Computed values

CSi₁₃ (space group I-4m2, tetragonal), constrained to the Ge₁₃C lattice by PET-OMat-S (machine-learned potential) → wavenumber of the lowest-lying optical phonon at the Brillouin zone centre (negative if imaginary) 44.67 cm^-1
BCl₂CsO₃Zn₂ (space group R32, rhombohedral), -1.5% (0001) biaxial strain by DFT-PBEsol → wavenumber of the lowest-lying optical phonon at the Brillouin zone centre (negative if imaginary) 33.54 cm^-1
Hg3Zn3S5Se (space group P3m1) by DFT-PBEsol → wavenumber of the lowest-lying optical phonon at the Brillouin zone centre (negative if imaginary) 21.29 cm^-1
CaPd₃ZnAl intermetallic (space group P2/m, monoclinic), constrained to the CaNi₃ZnAl lattice by DFT-r2SCAN → wavenumber of the lowest-lying optical phonon at the Brillouin zone centre (negative if imaginary) 52.74 cm^-1